Calculated properties

r2SCAN with HSE06's shift predicts that a-As17Sb35Te48 (remark: a learned potential made the glass) has a n at 1550 nm of 5.107. ensemble Monte Carlo (on r2SCAN's valleys corrected by HSE06) gives Li2GeSe3 (#44) (bands: hse06, direction: fastest, kelvin: 300, field: 100, length: 50) (remark: with couplings borrowed from higher states, still rising where the simulation ends) a maximum of the electron velocity–field curve of 1.44 10⁷ cm/s. r2SCAN0 gives zircon-type YAsO4 (#141) a heat of formation of -2.67 eV per atom. r2SCAN meta-GGA gives Nb2V3Cr (#166) a niobium 4d density of states at the Fermi energy per eV per niobium atom of 0.33, a vanadium 3d density of states at the Fermi energy per eV per vanadium atom of 0.71 and a chromium 3d density of states at the Fermi energy per eV per chromium atom of 0.28. r2SCAN meta-GGA predicts that Nb2Ru5GaSi2 (#127) has a mean imaginary part of the interband dielectric function from 800 to 2500 nm of 27. r2SCAN+rVV10 with independent particles and HSE06's gap, where absorption reaches 1 per μm predicts that MnZnAl3Sb3Te2 (#160) (gap: HSE06, wavelength: 248, thickness: 500) (remark: 0.51 eV above the gap) has a photon energy at which the absorption coefficient reaches 1 μm⁻¹ of 2.10 eV. r2SCAN meta-GGA gives LaNi4Zn (#216) a number of electrons in occupied 3d states per Zn atom of 10 and an occupied Zn 3d band center relative to the Fermi level of -7.26 eV. HSE06 hybrid DFT predicts that TlIn3Se4 (#97) has a hole Fermi surface complexity factor (HSE06) of 1.4, a smallest eigenvalue of the HSE06 hole effective mass tensor of 0.33 m0, a largest eigenvalue of the HSE06 hole effective mass tensor of 1.84 m0, a smallest HSE06-calculated vertical energy distance from the hole band to the next band near the VB edge of 1.27 eV, an assured hole complexity factor calculated with the HSE06 hybrid functional of 1.4 and an assured hole DOS mass mdh calculated with the HSE06 hybrid functional of 0.56 m0.